According to r2SCAN+DMFT at 600 K with a fixed double counting, paramagnetic, Co3 Ni4 Pt1 (#123) (double counting: fixed, bands: r2scan, kelvin: 600) has a DMFT gap in the paramagnetic phase of 0.0 eV, a largest screened local moment along one axis from paramagnetic DMFT of 0.77 μB and a largest DMFT instantaneous on-site magnetic moment (z component) of 1.58 μB.
According to DFT-r2SCAN, Ba1 P2 Rh1 Ti1 (#119) has a L* of 70, a colour parameter a* of -10, a CIELAB b* of 2 and a chroma (C*ab) of 10.
At the PBEsol+DMFT level, a (100)-oriented surface of Te1 Ti5 (#65) (6.0-Å-thick slab) shows a maximum long-time d-shell magnetic moment in the paramagnetic phase of 0.431 μB, a highest instantaneous on-site magnetic moment of the d electrons of 1.764 μB and a ratio of the quasiparticle effective mass to the band mass of 1.344.
At the r2SCAN+rVV10 level, monolayer MoS2 on TaSe2 shows a work of separation without relaxation of 0.301 J/m², a vertical distance between the monolayer and the surface of 3.37 angstrom, a WF of the contact of 5.62 eV and a ΔE_vac on adding the sheet of -0.0662 eV.